DFT results

Calculations on the Ag1 In3 La3 Rh2(10-10) surface (space group P-62m, #189) (19.6 Å film) with HSE06 yield a work function of 2.6 eV.

Calculations on the Au3 Ge2(010) surface (space group P-1, #2) (10.5 Å film) with HSE06 yield a work function of 4.6 eV.

Calculations on the Ir1 Pt1 Si4 Y2(001) surface (space group Amm2, #38) (outermost layer half a plane of Y, subsurface Si) with r2SCAN yield a work function of 3.1 eV.

With r2SCAN+rVV10, we obtain for the Fe5 Sn1(131) surface (space group Cmmm, #65) a work function of 4.6 eV.

Calculations on the (10-11) surface of Pd6Ga8Al (space group R-3) (11.7 Å film) with BLYP yield a work function of 3.9 eV.

Calculations on a (100) film of ZrAuCu (about 8 Å thick, with Pt for the outermost Au) with WC (remark: doubtful) yield a work function of 3.5 eV.

With r2SCAN, we obtain for the (103) surface of Sr2IrO4 (space group I41/acd) (ending in SrO (out of Sr2IrO2) over O, SrIrO (out of Sr2IrO2), O, O, Sr2IrO2, O, O, Sr2IrO2 and O) a work function of 3.2 eV.

With r2SCAN+rVV10, we obtain for the EuAu3(CN)6·3H2O(10-11) surface (space group P63/mcm, #193) (outermost layer N (out of N2O), subsurface H (out of EuCHO), C (out of CH), H, half a plane of N, O (out of NO), half a plane of C, N, C, 2.5 Au (out of 3 Au), C, N, half a plane of C, N (out of NO), half a plane of N, H, CH, EuCO (out of EuCHO) and H) a work function of 7.0 eV.

With r2SCAN, we obtain for the Fe1 P1 Se1(100) surface (space group P21/c, #14) (outermost layer Se, subsurface Fe) a work function of 4.9 eV.

Calculations on the Mn1 Te2(010) surface (space group Pnnm, #58) with r2SCAN yield a work function of 4.4 eV.

Calculations on the V3 W1(110) surface (space group Fm-3m, #225) with r2SCAN yield a work function of 4.8 eV.

With PBEsol, we obtain for the Ni4 Ru1(110) surface (space group I4/m, #87) (11.9 Å film) a work function of 4.7 eV.

Calculations on the (101) surface of Sc3P2 (space group Pnma) (ending in Sc over Sc and ScP2) with r2SCAN yield a work function of 3.0 eV.

Calculations on the Cu2 Mg1 Y2(201) surface (space group P4/mbm, #127) (outermost layer Cu, subsurface Y) with r2SCAN yield a work function of 3.4 eV.

With r2SCAN, we obtain for the Ag2 Al7 Ca2 Sr1(10-11) surface (space group R-3m, #166) (outermost layer half a plane of Sr, subsurface Al) a work function of 2.9 eV.

With rVV10, we obtain for a freestanding sheet of Ni1 Se6 V2 (space group C2/m, #12) (2 layers) a work function of 5.3 eV.